With r2SCAN, we obtain for SrAg2Zn [Pnma, no. 62] a principal EFG component Vzz at the Zn site of 4.26 ×10²¹ V/m², an electric field gradient asymmetry η at the zinc nucleus of 0.20, a Zn quadrupolar coupling magnitude of 12.6 MHz and a maximum zinc nuclear quadrupole resonance (NQR) frequency of 3.75 MHz.

With SCAN+rVV10, we obtain for Ti3TaIn2 [P4/mmm, no. 123] (under an applied pressure of 10 GPa) a calculated band gap of 0.00 eV.

Calculations on La3FeInS7 [P6_3, no. 173] with r2SCAN yield a distance between the nearest indium and sulfur atoms of 2.40 angstrom, a distance between the nearest iron and sulfur atoms of 2.52 angstrom and a distance between the nearest lanthanum and sulfur atoms of 2.88 angstrom.

Calculations on Sr2AgAu3 [Cm, no. 8] with r2SCAN yield a shear elastic modulus of 20.9 GPa, a Young's modulus E of 55.9 GPa, a Poisson's ratio of 0.34, a crystallographic density Dx of 9.75 g/cc, a bulk modulus under hydrostatic loading of 53.8 GPa and a universal elastic anisotropy (AU) of 0.49.

With r2SCAN+rVV10 with HSE06 band edges, we obtain for the cubic TiN(100)/cubic Li3Sb(100) contact (remark: this method failed a lab check: a barrier's change between two metals on one substrate) an n-type SBH of 0.840 eV and a p-type SBH of 0.189 eV.

Calculations on MnPd4Au3 [I4/mmm, no. 139] with PBEsol yield a λep (minority spin) of 0.14 and a transport EPC parameter in the minority spin channel of 0.14.

With r2SCAN+rVV10, we obtain for Hf0.5Lu0.39Si0.11O0.775N0.687 glass (remark: a learned potential made the glass; this method failed its lab check; its conductivities tend to be low) an Allen-Feldman thermal conductivity at 300 K of 0.688 W/(m K) and a thermal diffusivity (300 K) of 0.296 mm²/s.

Calculations on K3Sc(PO4)2 [P-3] with r2SCAN yield a static k value of 10.1.

With HSE06, we obtain for diffusion of interstitial Co in HfO2 (hafnium dioxide) (monoclinic, q=0, unpaired electrons: 1) (remark: this method missed its lab check) an Em in the (1 0 0) plane of 2.19 eV.

With r2SCAN, we obtain for Mg2Pt2Ge [C2/c, no. 15] a Ge quadrupolar coupling magnitude of 31.7 MHz and a maximum germanium nuclear quadrupole resonance (NQR) frequency of 5.18 MHz.

With r2SCAN, we obtain for VMoP [Pnma] a vanadium 3d occupation number per atom of 4.1, a V 3d-band center vs. EF (occupied states) of -2.41 eV, a molybdenum 4d occupation number per atom of 5.4, a Mo 4d-band center vs. EF (occupied states) of -3.21 eV, a phosphorus 3p occupation number per atom of 3.6 and a P 3p-band center vs. EF (occupied states) of -5.55 eV.

With r2SCAN, we obtain for Na2HoYS4 [P2/m, no. 10] a distance between the nearest holmium and sulfur atoms of 2.73 angstrom, a distance between the nearest yttrium and sulfur atoms of 2.74 angstrom and a distance between the nearest sodium and sulfur atoms of 2.91 angstrom.

With optB86b-vdW, we obtain for LiLa2NbO6 [R3, no. 146] a calculated smallest valence-to-conduction band gap at the same k-point of 3.531 eV.

With r2SCAN with HSE06 band edges, we obtain for Si on Al's site in Ag2GaAlO4 [P-3m1] (in equilibrium with the phases into which the crystal would decompose) (remark: further charges may be stable) a formation energy for EF in the middle of the band gap of 1.31 eV.

Calculations on Rb2LiFeAs2 [Ibam, no. 72] with r2SCAN+rVV10 yield a ⟨V_Bader⟩(Rb) of 28.8 Å3, a ⟨V_Bader⟩(Li) of 3.9 Å3, a ⟨V_Bader⟩(Fe) of 14.2 Å3 and a ⟨V_Bader⟩(As) of 38.6 Å3.

In experiments on PbB4O7 (Pmn21), the formation enthalpy is -2858 kJ/mol (298 K). Calculations on PbB4O7 (lead tetraborate) [Pmn2_1, no. 31] with rev-vdW-DF2 yield a formation energy per atom of -2.38 eV atom⁻¹.

Calculations on PdAgZn4 [C2/m, no. 12] with r2SCAN yield a plasma frequency of 7.87 eV, a root-mean-square Fermi velocity of 12.1 ×10⁵ m/s, a product of electrical resistivity ρ and carrier mean free path λ of 9.80 ×10⁻¹⁶ Ω m², a smallest principal plasma frequency of 6.99 eV, a highest plasma frequency ωp in any direction of 8.36 eV and a ρλ product along the best axis of 8.74 ×10⁻¹⁶ Ω m².

With r2SCAN+U, we obtain for FeCm3O6 [Cmc21] a calculated band gap of 2.33 eV.

Calculations on MnPt4Zn3 [I4/mmm, no. 139] with r2SCAN yield a resistivity × MFP, worst axis of 22.9 ×10⁻¹⁶ Ω m².

With MACE-MPA-0 (machine-learned potential), we obtain for Hf2Ir3Ni3 [Pmmm, no. 47] (biaxially strained by +0.75% in the (010) plane) a mean atomic volume of 14.6 Å^3/atom.

With r2SCAN, we obtain for BaInNbO5 [C2/c, no. 15] a calculated band gap of 3.06 eV.

With r2SCAN+rVV10, we obtain for C4H10ClNO2 [P2_1/c, no. 14] a ΔE_hull of 134 meV per atom, a cohesive energy of the solid of 4.16 eV atom⁻¹ and a crystallographic density Dx of 1.47 g/cc.

Calculations on a (001)-oriented surface of Sc2Te3 (scandium(III) telluride) [Fddd, no. 70] (outermost layer ScTe2, subsurface Sc2Te2, from the bulk band edges) with HSE06 yield a surface ionization energy of 5.02 eV.

Calculations on conduction-band electrons in beta-silver bismuth selenide with r2SCAN+SOC (remark: The undoped crystal's own electrons and holes change the coefficient by 10 μV/K or more up to 10¹⁸ per cm³ at 300 K, up to 10¹⁹ at 600 K and up to 10²⁰ at 900 K, and the second set's often at heavier doping and lower temperature too. Those values, of which some even have their sign reversed, hang on the gap, and on giving electrons and holes the same relaxation time. r2SCAN usually makes a gap too narrow. HSE06 gives these bands a gap of 0.38 eV) yield a 900 K Seebeck coefficient when doped to 1e+18 carriers per cubic centimeter of 115 μV K⁻¹, a 900 K Seebeck coefficient when doped to 1e+19 carriers per cubic centimeter of 73 μV K⁻¹, a 900 K Seebeck coefficient when doped to 1e+20 carriers per cubic centimeter of -150 μV K⁻¹ and a 900 K Seebeck coefficient when doped to 1e+21 carriers per cubic centimeter of -115 μV K⁻¹.